DFT results

Crystal	Symmetry	Case	Functional	Remark	Result
Sb4Se3S3	P21/m	vacancy on the S sublattice, site multiplicity 2, Wyckoff letter e, coordinates 0.06 0.25 0.88	DD-RSH-CAM	further charges may be stable	trap level Et − Ev (2+/2−) 1.15 eV; trap depth Ec − Et (2+/2−) 0.36 eV
AuZr2Sb3	P-4m2	-	HSE06	-	calculated Eg^SOC 0.00 eV
HfNiC	P-62m	-	PBEsol	-	frequency of the lowest Γ-point optical mode (negative values denote imaginary frequencies) 134.2 cm-1
Pd15Fe4Cr	P4/mmm	-	r2SCAN	-	volume 14.5 A^3/atom
Ir2S3	Pbcn	H in an interstitial position, in the growth regime where the defect forms most readily	r2SCAN with HSE06 band edges	further charges may be stable	defect formation energy E^f for a mid-gap Fermi level 2.25 eV
Hg4Mg2Se5S	Cm	(100) plane strained biaxially by -0.75%	r2SCAN	without LO-TO splitting	highest Γ-point phonon frequency 345 cm-1
Pr5As2O10Cl	C2/m	-	r2SCAN	-	strongest IR peak position 612 cm-1; maximum IR mode intensity 1790 km/mol; total infrared intensity 13997 km/mol; frequency of the highest polar LO mode 763 cm-1
Ta2Eu3N6	I4/mmm	-	r2SCAN	-	interband part of Im ε(ω) at a photon energy of 3 eV 4.5; interband part of Im ε(ω) at a photon energy of 5 eV 8.4